Simulation summary

| Compound | Space group | Case | Method | Result |
|---|---|---|---|---|
| indium aluminum antimonide (InAl3Sb4) | P-43m | - | r²SCAN+rVV10 | mean Bader basin volume (In) 26.4 Å³; mean Bader basin volume (Al) 10.4 Å³; mean Bader basin volume (Sb) 46.5 Å³ |
| La-Au-Sn compound La3Au8Sn3 | Immm | - | r²SCAN | states at the Fermi level per eV per atom of its element (La 5d) 0.61; states at the Fermi level per eV per atom of its element (La 4f) 0.11; states at the Fermi level per eV per atom of its element (Au 5d) 0.072; states at the Fermi level per eV per atom of its element (Sn 5s) 0.055; states at the Fermi level per eV per atom of its element (Sn 5p) 0.45 |
| PuB2C | R-3m | - | r²SCAN | shear modulus 124 GPa; Young's modulus 296 GPa; Poisson ratio 0.19; density 10 g/cm³; hydrostatic bulk modulus 155 GPa; universal anisotropy index 0.57 |
| Ruddlesden–Popper Nd2Ti2O5S2 | - | - | r²SCAN | electrons per atom (filled shells, Nd 5d) 1.6; band centre from the valence band top (filled shells, Nd 5d) -3.38 eV; electrons per atom (filled shells, Ti 3d) 2.0; band centre from the valence band top (filled shells, Ti 3d) -4.59 eV; electrons per atom (filled shells, O 2p) 4.9; band centre from the valence band top (filled shells, O 2p) -3.76 eV |
| Li5VO4F | Cc | - | r²SCAN+U | field gradient Vzz (V) 4.15 ×10²¹ V/m²; field gradient's asymmetry (V) 0.37; quadrupole coupling size (V) 5.21 MHz; highest NQR line (V) 1.10 MHz; field gradient Vzz (F) -0.68 ×10²¹ V/m²; field gradient's asymmetry (F) 0.59 |
| Cl1 Co1 Te1 | C2/m | - | r²SCAN+rVV10 | exfoliation energy 18.6 meV/Å²; exfoliation energy 68 meV/atom; layer ionisation energy 5.70 eV |
| Zn3P2S8 | P-4n2 | Al on Zn's site, site 4h at 0 0.5 0.02, in the growth that favours it most | r²SCAN with HSE06 band edges | formation energy with Fermi level in mid gap 1.13 eV |
| Ba3InSn2O9 | P-3m1 | - | r²SCAN | magnetisation 0.053 T; spin polarisation at Fermi level -94 % |